{"formula": "non-crystalline Co-B (33 at.% B, balance Co)", "xc": "DFT-r2SCAN", "remark": "a learned potential made the glass", "phonon entropy S_ph (T = 300 K) [k_B per atom]": 2.66, "E_ZPE [meV atom⁻¹]": 57.4}
{"formula": "amorphous Si oxynitride with 18% N", "xc": "r2SCAN+rVV10", "remark": "a learned potential made the glass", "phonon entropy S_ph (T = 300 K) [k_B per atom]": 1.55, "E_ZPE [meV atom⁻¹]": 106}
{"formula": "silicon calcium yttrium oxide glass (Ca/(Si+Ca+Y) = 0.32, Y/(Si+Ca+Y) = 0.12)", "xc": "r2SCAN+rVV10", "remark": "a learned potential made the glass", "phonon entropy S_ph (T = 300 K) [k_B per atom]": 2.03, "E_ZPE [meV atom⁻¹]": 87.2}
{"formula": "amorphous Si60Mg40 oxynitride with 51% N", "xc": "r2SCAN+rVV10", "remark": "a learned potential made the glass", "phonon entropy S_ph (T = 300 K) [k_B per atom]": 1.56, "E_ZPE [meV atom⁻¹]": 97.1}